Computed values

Formula & Symmetry & Method & Frequency of the highest phonon mode [1/cm] & Maximum ω$_{LO}$(Γ) [1/cm] & Average phonon frequency ⟨ω⟩ [1/cm] & Θ$_D$ from the first moment of the phonon DOS [K] & Largest phonon DOS gap [1/cm] & Zero-point energy [meV/atom] \\
\hline
LiInF4 & Pbcn & r²SCAN & 593 & 593 & 288 & 553 & 0 & 53.6 \\